Computed values

PET-OMat-S (machine-learned potential) run on AuPtSb2 in P-3m1 finished: elastic constant C44 = 14.43 GPa, Poisson's ratio (Hill average) = 0.384, longitudinal speed of sound in a polycrystal = 3.237 km/s, transverse speed of sound in a polycrystal = 1.406 km/s, elastic Debye temperature = 166.2 K
DFT-PBEsol run on MnRu2In3 in P4/mmm finished: elastic constant C44 = 88.78 GPa, Poisson's ratio (Hill average) = 0.309, longitudinal speed of sound in a polycrystal = 4.748 km/s, transverse speed of sound in a polycrystal = 2.497 km/s, elastic Debye temperature = 327.9 K
PET-OMAD-S+D3(BJ) (machine-learned potential) run on VCu3SSe3 in R3m finished: elastic constant C44 = 27.80 GPa, Poisson's ratio (Hill average) = 0.282, longitudinal speed of sound in a polycrystal = 3.792 km/s, transverse speed of sound in a polycrystal = 2.091 km/s, elastic Debye temperature = 259.5 K
SevenNet-l3i5 (machine-learned potential) run on La4ZnAg2Ga in R-3m finished: elastic constant C44 = 13.65 GPa, Poisson's ratio (Hill average) = 0.353, longitudinal speed of sound in a polycrystal = 3.163 km/s, transverse speed of sound in a polycrystal = 1.506 km/s, elastic Debye temperature = 166.6 K
PET-MAD-S 1.6 (machine-learned potential) run on ordered In0.25Ga0.5Al0.25Sb in P3m1 finished: elastic constant C44 = 21.13 GPa, Poisson's ratio (Hill average) = 0.266, Vickers hardness (empirical estimate) = 3.960 GPa, longitudinal speed of sound in a polycrystal = 3.968 km/s, transverse speed of sound in a polycrystal = 2.241 km/s, elastic Debye temperature = 237.4 K
DFT (LDA) run on TiZr2Mo in Fm-3m finished: elastic constant C44 = 14.62 GPa, Poisson's ratio (Hill average) = 0.436, longitudinal speed of sound in a polycrystal = 4.650 km/s, transverse speed of sound in a polycrystal = 1.563 km/s, elastic Debye temperature = 201.7 K
PET-OMat-S+D3(BJ) (machine-learned potential) run on GaBiCl6 in R-3, in the BiAlCl6 lattice finished: elastic constant C44 = 27.44 GPa, Poisson's ratio (Hill average) = 0.274, longitudinal speed of sound in a polycrystal = 3.817 km/s, transverse speed of sound in a polycrystal = 2.131 km/s, elastic Debye temperature = 244.7 K
PET-MAD-S 1.6 (machine-learned potential) run on K5H4Cl in R-3m finished: elastic constant C44 = 14.35 GPa, Poisson's ratio (Hill average) = 0.205, longitudinal speed of sound in a polycrystal = 4.268 km/s, transverse speed of sound in a polycrystal = 2.599 km/s, elastic Debye temperature = 295.0 K
PET-OMAD-S (machine-learned potential) run on PdHf2N in R3m finished: elastic constant C44 = 58.67 GPa, Poisson's ratio (Hill average) = 0.330, longitudinal speed of sound in a polycrystal = 4.477 km/s, transverse speed of sound in a polycrystal = 2.255 km/s, elastic Debye temperature = 306.8 K
optB88-vdW run on PbRhMnTi in F-43m finished: elastic constant C44 = 72.23 GPa, Poisson's ratio (Hill average) = 0.328, longitudinal speed of sound in a polycrystal = 4.847 km/s, transverse speed of sound in a polycrystal = 2.454 km/s, elastic Debye temperature = 327.5 K
vdW-DF2 run on body-centered cubic strontium finished: elastic constant C44 = 17.35 GPa, Poisson's ratio (Hill average) = 0.221 [lab value: Sr (fcc, Fm-3m): Poisson's ratio 0.28 (polycrystal)]
MACE-MPA-0 (machine-learned potential) run on ordered Sr0.5Ca0.5S in R-3m finished: elastic constant C44 = 41.38 GPa, Poisson's ratio (Hill average) = 0.230, longitudinal speed of sound in a polycrystal = 5.712 km/s, transverse speed of sound in a polycrystal = 3.384 km/s, elastic Debye temperature = 378.8 K
SevenNet-0 (machine-learned potential) run on Zn2RuY3 in P4/mmm finished: elastic constant C44 = 24.80 GPa, Poisson's ratio (Hill average) = 0.348, longitudinal speed of sound in a polycrystal = 4.152 km/s, transverse speed of sound in a polycrystal = 2.005 km/s, elastic Debye temperature = 239.5 K
PET-OMAD-S (machine-learned potential) run on Ta3Pt4 in I4/mmm finished: elastic constant C44 = 120.2 GPa, Poisson's ratio (Hill average) = 0.366
SevenNet-0 (machine-learned potential) run on Ga2In2N3As in P3m1 finished: elastic constant C44 = 24.81 GPa, Poisson's ratio (Hill average) = 0.343, longitudinal speed of sound in a polycrystal = 4.373 km/s, transverse speed of sound in a polycrystal = 2.138 km/s, elastic Debye temperature = 279.2 K
EAM (force field) run on Al2CuTi2 in R3m finished: elastic constant C44 = 23.85 GPa, Poisson's ratio (Hill average) = 0.349, longitudinal speed of sound in a polycrystal = 5.319 km/s, transverse speed of sound in a polycrystal = 2.560 km/s, elastic Debye temperature = 337.3 K